* Zn4AgPt (space group C2/m): r2SCAN meta-GGA cell volume V (Z = 2) 174.7 Å³
* zircon-type yttrium vanadate: PET-OMat-S (machine-learned potential) cell volume V 330.0 Å³, number of formula units Z 4
* Ir4MnTa3 (space group Cmmm): PET-OMat-S (machine-learned potential) cell volume V (16 atoms) 246.7 Å³
* MoWC (space group Pnc2): r2SCAN meta-GGA cell volume V (Z = 4) 149.6 Å³
* SrCuAsH (space group P4/nmm): r2SCAN+rVV10 cell volume V 138.6 Å³, number of formula units Z 2, volume per atom 17.33 Å³
* CdZnMg2S4 (space group Cm): GGA-PBEsol cell volume V 355.2 Å³, number of formula units Z 2, volume per atom 22.20 Å³
* In4AsP3 (space group P-43m): r2SCAN meta-GGA cell volume V 211.3 Å³, number of formula units Z 1, volume per atom 26.41 Å³
* Na2MnH2O (space group R3m): r2SCAN meta-GGA cell volume V (hexagonal axes) 223.2 Å³, number of atoms in the cell 18
* Nb2Mg2O7 (space group P2_1/c): r2SCAN meta-GGA cell volume V 558.4 Å³, number of formula units Z 4
* MnH2Se2O8 (space group P2_1/c): r2SCAN+U cell volume V 671.3 Å³, number of atoms in the cell 52
* Hf6PtSn (space group R-3): r2SCAN meta-GGA cell volume V (hexagonal axes, 24 atoms) 489.3 Å³, volume per atom 20.39 Å³
* CuNiCo (space group I4mm): OFR2 cell volume V (6 atoms) 64.26 Å³